Calculated properties

- tetragonal Al2GeSe [I-42d, #122]: r²SCAN maximum thickness-shear electromechanical coupling coefficient k² 1.2 %, maximum clamped-film piezoelectric constant e_31,f 0.24 C/m², highest piezoelectric harvester figure of merit 0.6 GPa
- orthorhombic ordered Hg0.5Cd0.5S [Pna2_1, #33]: r²SCAN+rVV10 and r²SCAN maximum thickness-shear electromechanical coupling coefficient k² 7.8 %, maximum clamped-film piezoelectric constant e_31,f 0.68 C/m², highest piezoelectric harvester figure of merit 3.7 GPa
- monoclinic CdAg2SiSeS3 [Cm, #8]: r²SCAN maximum thickness-shear electromechanical coupling coefficient k² 5.9 %, maximum clamped-film piezoelectric constant e_31,f 0.39 C/m², highest piezoelectric harvester figure of merit 1.8 GPa
- trigonal MnMg5Sb4 [P3m1, #156]: r²SCAN+rVV10 and PBEsol+U maximum thickness-shear electromechanical coupling coefficient k² 0.3 %, maximum clamped-film piezoelectric constant e_31,f 0.18 C/m², highest piezoelectric harvester figure of merit 0.14 GPa
- monoclinic Sn2Zn2Sb3P [C2, #5]: r²SCAN+rVV10 and r²SCAN maximum thickness-shear electromechanical coupling coefficient k² 0.2 %, maximum clamped-film piezoelectric constant e_31,f 0.14 C/m², highest piezoelectric harvester figure of merit 0.1 GPa
- orthorhombic MoSr2BaN4 [Pmn2_1, #31]: r²SCAN maximum thickness-shear electromechanical coupling coefficient k² 23.6 %, maximum clamped-film piezoelectric constant e_31,f 1.40 C/m², highest piezoelectric harvester figure of merit 14.9 GPa
- FeZrSbO6 [P312]: r²SCAN+U and HSE06 maximum thickness-shear electromechanical coupling coefficient k² 0.0 %, maximum clamped-film piezoelectric constant e_31,f 0.02 C/m², highest piezoelectric harvester figure of merit 0 GPa
- trigonal VTaBaO6 [P3, #143]: r²SCAN maximum thickness-shear electromechanical coupling coefficient k² 2.8 %, maximum clamped-film piezoelectric constant e_31,f 0.73 C/m², highest piezoelectric harvester figure of merit 2.5 GPa
- MgBeSe2 [I-42d]: r²SCAN maximum thickness-shear electromechanical coupling coefficient k² 0.4 %, maximum clamped-film piezoelectric constant e_31,f 0.17 C/m², highest piezoelectric harvester figure of merit 0.4 GPa
- trigonal ZnCa3Ge5O14 [P321, #150]: r²SCAN maximum thickness-shear electromechanical coupling coefficient k² 0.4 %, maximum clamped-film piezoelectric constant e_31,f 0.26 C/m², highest piezoelectric harvester figure of merit 0.37 GPa